Formula	Space group	Case	Method	Remark	Result
BaCa6	C2/m	-	r2SCAN	-	single-crystal elastic constant C46 -3.9 GPa
Zr3NbAl2C2	P3m1	-	MACE-MPA-0 (machine-learned potential)	without LO-TO splitting	top zone-centre optical mode 495 cm-1
niobium manganese boride (Nb3Mn4B7)	Cmcm, no. 63	-	r2SCAN	-	density of states at the Fermi energy 0.37 per eV per atom
intermetallic In7Bi	I4/mmm, no. 139	-	r2SCAN	-	Bi 6p electron count per atom (filled states) 3.0; occupied Bi 6p band centre relative to EF -2.91 eV
intermetallic BaMg3Ag2	C2/m, no. 12	-	r2SCAN	-	energy width ΔE of the hyperbolic window 0.00 eV; ⟨ε2^inter⟩ (800–2500 nm) 44
Sr2PtAuN	P4/mmm	-	r2SCAN	-	free-carrier plasma frequency 4.29 eV; vF,rms 6.12 ×10⁵ m/s; bulk resistivity × electron mean free path 17.2 ×10⁻¹⁶ Ω m²; lowest Drude plasma frequency 3.47 eV; maximum Drude plasma frequency 5.58 eV; ρλ along the most favorable axis 9.89 ×10⁻¹⁶ Ω m²
MgZn3S2Se2	Pmm2, no. 25	same cell size and shape as CdZn3S2Se2	HSE06	-	theoretical band gap 2.74 eV
ScNbO4 (scandium orthoniobate)	F-43m, no. 216	same cell size and shape as AlNbO4	r2SCAN+D3(BJ)-ATM	-	lowest optical-branch frequency at the BZ center (negative for an imaginary mode) -268.1 cm-1; one-third of the trace of the high-frequency dielectric tensor 2.464; direction-averaged n(0) 1.570; linear birefringence (e-ray index minus o-ray index) 0.000
intermetallic Hf3ZrMn8	R3m, no. 160	-	r2SCAN	-	volume per atom 15.9 Å³/atom
interface between Sn (100) and Ta-terminated tungsten carbide-type TaN (10−11)	-	-	r2SCAN+rVV10	-	work of interfacial separation per unit area 2.93 J m⁻²; min(W_sep, 2γ_metal) 1.19 J m⁻²; θc 0 deg; metal–substrate distance 2.41 Å
AuSn2Bi	R3m	(11-20) surface, 6.4 Å film	MVS	-	theoretical band gap 0.00 eV
lithium iron chloride (LiFe3Cl8)	C2/m, no. 12	-	r2SCAN+U+rVV10 shifted to the HSE06 gap	-	refractive index n (λ → ∞) 1.98; ε_inf 3.91; refractive index n (λ = 589 nm) 2.02; long-wavelength birefringence 0.123; optical birefringence at 589 nm 0.221; optical absorption edge at 1 μm⁻¹ (direct transitions only) 1.77 eV
Mg3MoN4	P2/c	-	HSE06	-	theoretical min. direct gap 2.13 eV
β-Si3N4	P63/m	O on N's site next to P on Si's site	HSE06	-	transition level (2+/0) above Ev 1.80 eV; transition level (2+/0) below Ec 3.98 eV; transition level (0/2-) above Ev 4.53 eV; transition level (0/2-) below Ec 1.25 eV
Ba2Zr3O8	C2/m	-	r2SCAN shifted to the HSE06 gap	-	optical absorption edge at 1 μm⁻¹ (direct transitions only) 5.78 eV; theoretical blueshift of the absorption onset from the bandgap 0.33 eV; optical absorption edge at 10 μm⁻¹ (direct transitions only) 6.14 eV; direct optical absorption coefficient α at λ = 589 nm 0.00 per μm; ideal solar cell efficiency for a 0.5 μm thick absorber with direct absorption only 0.0 %
orthorhombic silver sulfocyanide	Pnnm, no. 58	-	r2SCAN	-	mean longitudinal optical phonon energy 13 meV
intermetallic Ti3FeRh2	Cmmm, no. 65	-	r2SCAN	-	density of states at the Fermi energy 0.73 per eV per atom
Bi2MgO4	C2/m	Sn on Bi's site	HSE06	-	transition level (+/-) above Ev 2.13 eV; transition level (+/-) below Ec 1.10 eV
intermetallic CaPtAl4	Cmcm, no. 63	(110) facet, 8.1 Å slab	r2SCAN+SOC	doubtful: the cells may differ in a second way, such as a distortion that only some of them made, so their differences needn't come from the stated change	vacuum work function 3.74 eV
Bi2SeS2	Immm, no. 71	-	r2SCAN shifted to the HSE06 gap+SOC	-	theoretical blueshift of the absorption onset from the bandgap 0.08 eV; optical absorption edge at 10 μm⁻¹ (direct transitions only) 1.16 eV; direct optical absorption coefficient α at λ = 589 nm 46 per μm; ideal solar cell efficiency for a 0.5 μm thick absorber with direct absorption only 14.1 %
bismuth indium selenide (BiInSe)	Pnma, no. 62	-	r2SCAN+SOC	-	r2SCAN band gap with spin-orbit coupling 0.40 eV
indium gallium arsenide (InGaAs2)	Cm, no. 8	+1.5% (001) biaxial strain	r2SCAN+rVV10	-	E(ε) − E(0) 3.960 meV per atom; average in-plane stress (tensile positive) 1.643 GPa
Sn5SbTe4	I4/mmm	-	r2SCAN+rVV10	-	wavelength of the dip in reflectivity 510 nm; reflectance at the dip 71 %
Zr2CSb	R-3m, no. 166	-	r2SCAN	-	density of states at the Fermi energy 0.51 per eV per atom
La4SnSe3	I4/mmm	-	r2SCAN	-	enthalpy of formation -1.95 eV per atom
Ca5GaGe2	I4/mcm	-	r2SCAN	-	mean atoms-in-molecules (AIM) basin volume for Ca 17.0 Å^3; mean atoms-in-molecules (AIM) basin volume for Ga 61.4 Å^3; mean atoms-in-molecules (AIM) basin volume for Ge 39.5 Å^3
Sc2HCl2	P-3m1	-	r2SCAN	-	volume per atom 18.5 Å³/atom
terbium rhodium silicide (Tb2RhSi3)	P63/mmc, no. 194	-	r2SCAN	-	shear modulus G 76.8 GPa; modulus of elasticity in tension 188 GPa; lateral contraction ratio ν 0.22; mass per unit volume 7.32 g/cm³; bulk modulus (K) 108 GPa; A^U 0.30
Ti2MoC2Si	P3m1, no. 156	-	r2SCAN	-	DOS within ~0.4 eV of EF 0.392 states/eV per atom
Y3AgGa12	P4/mmm	-	r2SCAN	-	shortest Ga–Ga distance 2.81 Å; nearest-neighbour Ag–Ga distance 2.84 Å; nearest-neighbour Y–Ga distance 2.97 Å
Bi2O2S (021) (Pnnm) on Te (10-10) (P3121)	-	-	r2SCAN+rVV10	-	interface separation energy 0.30 J m⁻²; shortest film–substrate distance 2.91 Å; potential step due to the interface dipole -0.16 eV
MgTi4C2N3	R-3m	(10-110) surface	the study of adsorption in HSE06 (starting from r2SCAN's structures)	-	ΔE_H* (HSE06) -0.58 eV; ΔE_Cl* (HSE06) -0.90 eV; HSE06 adsorption energy of H relative to that of Cl 0.32 eV